Calculated properties

We ran DFT (PBEsol) on Ga3Al2P2N3 (R3m) and found that its conventional cell volume (hexagonal axes) is 431.8 Å³ and its number of formula units Z is 3.
When CsLuZnS3 (Cmcm) is calculated with r²SCAN+rVV10, the conventional cell volume is 619.0 Å³ and the number of atoms in the cell is 24.
When T′-La2PdO4 is calculated with r²SCAN+rVV10, the conventional cell volume (Z = 2) is 205.5 Å³.
We ran r²SCAN+U on Na6NiCl8 (Fm-3m) and found that its conventional cell volume (60 atoms) is 1369 Å³.
We ran r²SCAN+U on Na3MoF6 (Fm-3m) and found that its conventional cell volume is 587.6 Å³ and its number of atoms in the cell is 40.
When In2Al3N2As3 (R3m) is calculated with MACE-MPA-0 (machine-learned potential), the conventional cell volume (hexagonal axes) is 603.1 Å³, the number of formula units Z is 3 and the volume per atom is 20.11 Å³.
When W2MoReS8 (P-6m2) is calculated with PBE+D3(BJ), the conventional cell volume (12 atoms) is 207.0 Å³.
We ran rVV10 on C26H12Br4GaS14 (P2_1/m) and found that its conventional cell volume (Z = 2) is 1796 Å³ and its volume per atom is 15.76 Å³.